Simulation summary

| Crystal | Symmetry | Method | Result |
|---|---|---|---|
| BaAg₂SnAs | I4mm | r2SCAN+rVV10 | ε2 at 3 eV excluding the intraband (Drude) term 10; ε2 at 5 eV excluding the intraband (Drude) term 6.6 |
| 1T'-TaTe2 | C2/m | r2SCAN+rVV10 | ε2 at 0.5 eV excluding the intraband (Drude) term 38; ε2 at 0.75 eV excluding the intraband (Drude) term 26; ε2 at 1 eV excluding the intraband (Drude) term 16; ε2 at 1.25 eV excluding the intraband (Drude) term 11; ε2 at 1.5 eV excluding the intraband (Drude) term 10; ε2 at 2 eV excluding the intraband (Drude) term 13 |
| MoNiIr | Imm2 | r²SCAN | ε2 at 0.5 eV excluding the intraband (Drude) term 47; ε2 at 0.75 eV excluding the intraband (Drude) term 57; ε2 at 1 eV excluding the intraband (Drude) term 53; ε2 at 1.25 eV excluding the intraband (Drude) term 41; ε2 at 1.5 eV excluding the intraband (Drude) term 47; ε2 at 2 eV excluding the intraband (Drude) term 38 |
| Mg₅PdAu₄ | P4/mmm | r²SCAN | ε2 at 3 eV excluding the intraband (Drude) term 3.8; ε2 at 5 eV excluding the intraband (Drude) term 2.6 |
| La2TiRh3P4 | P-4m2 | r²SCAN | ε2 at 0.5 eV excluding the intraband (Drude) term 42; ε2 at 0.75 eV excluding the intraband (Drude) term 40; ε2 at 1 eV excluding the intraband (Drude) term 23; ε2 at 1.25 eV excluding the intraband (Drude) term 17; ε2 at 1.5 eV excluding the intraband (Drude) term 19; ε2 at 2 eV excluding the intraband (Drude) term 19 |
| FeCo₂InC | P4/mmm | r²SCAN | ε2 at 0.5 eV excluding the intraband (Drude) term 14; ε2 at 0.75 eV excluding the intraband (Drude) term 27; ε2 at 1 eV excluding the intraband (Drude) term 29; ε2 at 1.25 eV excluding the intraband (Drude) term 23; ε2 at 1.5 eV excluding the intraband (Drude) term 21; ε2 at 2 eV excluding the intraband (Drude) term 19 |
| HfGa | Cmcm | r²SCAN | ε2 at 0.5 eV excluding the intraband (Drude) term 19; ε2 at 0.75 eV excluding the intraband (Drude) term 26; ε2 at 1 eV excluding the intraband (Drude) term 25; ε2 at 1.25 eV excluding the intraband (Drude) term 20; ε2 at 1.5 eV excluding the intraband (Drude) term 18; ε2 at 2 eV excluding the intraband (Drude) term 15 |
| La₃Si₄ | Cmcm | r²SCAN | ε2 at 0.5 eV excluding the intraband (Drude) term 29; ε2 at 0.75 eV excluding the intraband (Drude) term 29; ε2 at 1 eV excluding the intraband (Drude) term 30; ε2 at 1.25 eV excluding the intraband (Drude) term 30; ε2 at 1.5 eV excluding the intraband (Drude) term 29; ε2 at 2 eV excluding the intraband (Drude) term 23 |
| Fe2RhO6 | P42/mnm | r2SCAN+U | ε2 at 0.5 eV excluding the intraband (Drude) term 31; ε2 at 0.75 eV excluding the intraband (Drude) term 19; ε2 at 1 eV excluding the intraband (Drude) term 15; ε2 at 1.25 eV excluding the intraband (Drude) term 13; ε2 at 1.5 eV excluding the intraband (Drude) term 11; ε2 at 2 eV excluding the intraband (Drude) term 10 |
| LiEu₂H₄ | I4/mmm | r²SCAN | ε2 at 3 eV excluding the intraband (Drude) term 3.5; ε2 at 5 eV excluding the intraband (Drude) term 3.7 |
| Hf₂NbC₃ | P-3m1 | r²SCAN | ε2 at 3 eV excluding the intraband (Drude) term 12; ε2 at 5 eV excluding the intraband (Drude) term 13 |
| Hf₂ZrAg | P4/mmm | r²SCAN | ε2 at 3 eV excluding the intraband (Drude) term 13; ε2 at 5 eV excluding the intraband (Drude) term 6.2 |
| Ca₆Pd₅Pt | Cmmm | r²SCAN | ε2 at 0.5 eV excluding the intraband (Drude) term 43; ε2 at 0.75 eV excluding the intraband (Drude) term 45; ε2 at 1 eV excluding the intraband (Drude) term 62; ε2 at 1.25 eV excluding the intraband (Drude) term 34; ε2 at 1.5 eV excluding the intraband (Drude) term 18; ε2 at 2 eV excluding the intraband (Drude) term 8.2 |
| Mg₂Hf₂Pt₃ | R-3m | r²SCAN | ε2 at 0.5 eV excluding the intraband (Drude) term 63; ε2 at 0.75 eV excluding the intraband (Drude) term 33; ε2 at 1 eV excluding the intraband (Drude) term 27; ε2 at 1.25 eV excluding the intraband (Drude) term 25; ε2 at 1.5 eV excluding the intraband (Drude) term 27; ε2 at 2 eV excluding the intraband (Drude) term 22 |
| MgAg₄ | I4/m | r²SCAN | ε2 at 0.5 eV excluding the intraband (Drude) term 63; ε2 at 0.75 eV excluding the intraband (Drude) term 20; ε2 at 1 eV excluding the intraband (Drude) term 7.2; ε2 at 1.25 eV excluding the intraband (Drude) term 3.7; ε2 at 1.5 eV excluding the intraband (Drude) term 2.0; ε2 at 2 eV excluding the intraband (Drude) term 1.1 |
| CaLaAu₂ | P2₁/m | r²SCAN | ε2 at 3 eV excluding the intraband (Drude) term 7.6; ε2 at 5 eV excluding the intraband (Drude) term 5.8 |
| Sc₂CuGa₃ | Fmmm | r²SCAN | ε2 at 0.5 eV excluding the intraband (Drude) term 43; ε2 at 0.75 eV excluding the intraband (Drude) term 19; ε2 at 1 eV excluding the intraband (Drude) term 16; ε2 at 1.25 eV excluding the intraband (Drude) term 19; ε2 at 1.5 eV excluding the intraband (Drude) term 19; ε2 at 2 eV excluding the intraband (Drude) term 15 |
| Ti3Rh4Au | R-3m | r²SCAN | ε2 at 0.5 eV excluding the intraband (Drude) term 59; ε2 at 0.75 eV excluding the intraband (Drude) term 43; ε2 at 1 eV excluding the intraband (Drude) term 32; ε2 at 1.25 eV excluding the intraband (Drude) term 28; ε2 at 1.5 eV excluding the intraband (Drude) term 28; ε2 at 2 eV excluding the intraband (Drude) term 21 |
| Ti₂Ir₃Al | Cmmm | r²SCAN | ε2 at 0.5 eV excluding the intraband (Drude) term 68; ε2 at 0.75 eV excluding the intraband (Drude) term 30; ε2 at 1 eV excluding the intraband (Drude) term 16; ε2 at 1.25 eV excluding the intraband (Drude) term 15; ε2 at 1.5 eV excluding the intraband (Drude) term 13; ε2 at 2 eV excluding the intraband (Drude) term 18 |
| PdPt₆Zn₂ | C2/m | r²SCAN | ε2 at 0.5 eV excluding the intraband (Drude) term 109; ε2 at 0.75 eV excluding the intraband (Drude) term 63; ε2 at 1 eV excluding the intraband (Drude) term 43; ε2 at 1.25 eV excluding the intraband (Drude) term 32; ε2 at 1.5 eV excluding the intraband (Drude) term 26; ε2 at 2 eV excluding the intraband (Drude) term 18 |
| LiCu2P2 | I4/mmm | r²SCAN | ε2 at 3 eV excluding the intraband (Drude) term 10; ε2 at 5 eV excluding the intraband (Drude) term 9.7 |
| SrCa₄InAl₅ | P-6m2 | r²SCAN | ε2 at 0.5 eV excluding the intraband (Drude) term 63; ε2 at 0.75 eV excluding the intraband (Drude) term 43; ε2 at 1 eV excluding the intraband (Drude) term 33; ε2 at 1.25 eV excluding the intraband (Drude) term 26; ε2 at 1.5 eV excluding the intraband (Drude) term 20; ε2 at 2 eV excluding the intraband (Drude) term 18 |
| CaPt₃As | P4/nmm | r²SCAN | ε2 at 3 eV excluding the intraband (Drude) term 11; ε2 at 5 eV excluding the intraband (Drude) term 6.2 |
| FePt₆Ag | P4/mmm | r²SCAN | ε2 at 0.5 eV excluding the intraband (Drude) term 65; ε2 at 0.75 eV excluding the intraband (Drude) term 79; ε2 at 1 eV excluding the intraband (Drude) term 70; ε2 at 1.25 eV excluding the intraband (Drude) term 55; ε2 at 1.5 eV excluding the intraband (Drude) term 43; ε2 at 2 eV excluding the intraband (Drude) term 27 |
| Ca₃Cu₂Ga₄ | C2/m | r²SCAN | ε2 at 3 eV excluding the intraband (Drude) term 8.3; ε2 at 5 eV excluding the intraband (Drude) term 5.1 |
| La₂Pd₃Zn₂ | Cmcm | r²SCAN | ε2 at 0.5 eV excluding the intraband (Drude) term 74; ε2 at 0.75 eV excluding the intraband (Drude) term 54; ε2 at 1 eV excluding the intraband (Drude) term 44; ε2 at 1.25 eV excluding the intraband (Drude) term 30; ε2 at 1.5 eV excluding the intraband (Drude) term 22; ε2 at 2 eV excluding the intraband (Drude) term 14 |
| Ba₂AgGa | P2₁/m | r²SCAN | ε2 at 3 eV excluding the intraband (Drude) term 7.1; ε2 at 5 eV excluding the intraband (Drude) term 3.2 |
| V₅As | Cmmm | r²SCAN | ε2 at 3 eV excluding the intraband (Drude) term 26; ε2 at 5 eV excluding the intraband (Drude) term 9.0 |
| CoZnGe | P4/nmm | r²SCAN | ε2 at 0.5 eV excluding the intraband (Drude) term 21; ε2 at 0.75 eV excluding the intraband (Drude) term 18; ε2 at 1 eV excluding the intraband (Drude) term 21; ε2 at 1.25 eV excluding the intraband (Drude) term 21; ε2 at 1.5 eV excluding the intraband (Drude) term 21; ε2 at 2 eV excluding the intraband (Drude) term 13 |
| La₃Al₉Ge₂ | Immm | r²SCAN | ε2 at 3 eV excluding the intraband (Drude) term 17; ε2 at 5 eV excluding the intraband (Drude) term 6.4 |
| Hf₃NiRu₂GaAl₂ | Amm2 | r²SCAN | ε2 at 0.5 eV excluding the intraband (Drude) term 59; ε2 at 0.75 eV excluding the intraband (Drude) term 40; ε2 at 1 eV excluding the intraband (Drude) term 29; ε2 at 1.25 eV excluding the intraband (Drude) term 27; ε2 at 1.5 eV excluding the intraband (Drude) term 33; ε2 at 2 eV excluding the intraband (Drude) term 23 |
| Y₃Sc₃ReTe₂ | P-62m | r²SCAN | ε2 at 3 eV excluding the intraband (Drude) term 11; ε2 at 5 eV excluding the intraband (Drude) term 9.3 |